Computed values

Task: estimate the r2SCAN result for CaPtSi3 (space group I4mm).
Answer: λ_dip (reflectance) 520 nm and minimum reflectance of the dip 44 %

Task: estimate the r2SCAN result for LiZrPd (space group P4/nmm).
Answer: λ_dip (reflectance) 600 nm and minimum reflectance of the dip 51 %

Q: What does r2SCAN give for SrPt2O4 (space group I41/a)?
A: The λ_dip (reflectance) is 540 nm and the minimum reflectance of the dip is 5 %.

Q: What does r2SCAN give for BaAgAl2Sn (space group I4mm)?
A: The λ_dip (reflectance) is 510 nm and the minimum reflectance of the dip is 52 %.

Q: What does r2SCAN give for Mg3RhIn3 (space group P63/mmc)?
A: The λ_dip (reflectance) is 570 nm and the minimum reflectance of the dip is 63 %.

Task: estimate the r2SCAN result for Ca3Sn2N2 (space group I4/mmm).
Answer: λ_dip (reflectance) 530 nm and minimum reflectance of the dip 31 %

Task: estimate the r²SCAN+rVV10 result for Rb4AuBr7 (space group C2/m).
Answer: λ_dip (reflectance) 420 nm and minimum reflectance of the dip 7 %

Q: What does r2SCAN give for ScZn2Ga (space group P4/mmm)?
A: The λ_dip (reflectance) is 660 nm and the minimum reflectance of the dip is 50 %.

Q: What does r2SCAN give for LaYMg2 (space group P4/mmm)?
A: The λ_dip (reflectance) is 480 nm and the minimum reflectance of the dip is 50 %.

Task: estimate the r²SCAN+rVV10 result for AsSe (space group Pmma).
Answer: λ_dip (reflectance) 410 nm and minimum reflectance of the dip 34 %

Q: What does r²SCAN+rVV10 give for ScTe2 (space group Cmcm)?
A: The λ_dip (reflectance) is 440 nm and the minimum reflectance of the dip is 36 %.

Task: estimate the r2SCAN result for Mg2PdBi (space group Pmma).
Answer: λ_dip (reflectance) 480 nm and minimum reflectance of the dip 56 %